Cu2ZnSiTe4 (Fmm2, no. 42) by PET-MAD-S 1.6 (machine-learned potential) → unit cell volume 853.0 Å³, number of formula units Z 4
MgHf2In intermetallic (C2/m, no. 12) by HISS → cell volume V (Z = 2) 171.1 Å³
Ru2CoAl3 (Cmmm) by LDA → volume of the unit cell 148.8 Å³, number of formula units Z 2
Tl2Te (thallium telluride) (C2/c, no. 15) by BEEF-vdW → volume of the unit cell (Z = 44) 5028 Å³
Ba3ZrPb2O9 (P-3m1) by SevenNet-0+D3(BJ) (machine-learned potential) → conventional cell volume (15 atoms) 237.4 Å³
SrRh2 (Fd-3m) by PBEsol → unit cell volume (Z = 8) 443.0 Å³, volume per atom 18.46 Å³
CsTiI3 (P63/mmc) by PBEsol → cell volume (Z = 2) 365.9 Å³
In2AlN3 (P63mc) by PBEsol → volume of the unit cell (12 atoms) 168.4 Å³
BiTeI (P3m1, no. 156) by revTPSS → conventional cell volume (3 atoms) 119.8 Å³
SrMgAu2Si2 (strontium magnesium gold silicide) (P-3m1, no. 164) by r2SCAN → cell volume 121.7 Å³, number of formula units Z 1
Ca2FeO3I (P4/nmm, no. 129) by r²SCAN+U+rVV10 → volume of the conventional unit cell (14 atoms) 235.8 Å³
ordered Zn2Sn0.5Si0.5O4 (I-4, no. 82) by PBEsol → unit-cell volume (28 atoms) 344.6 Å³, volume per atom 12.31 Å³